Computed values

InPS4 (I-4), neutral S vacancy, S-rich by r²SCAN -> E_form 1.5 eV
Cd1 Mg2 O4 Zn1 (P4/mmm, tetragonal), neutral oxygen vacancy defect (next to 1 Cd, 3 Mg and 2 Zn), 32-atom cell, from the pure elements by GGA-PBEsol -> E_form 4.3 eV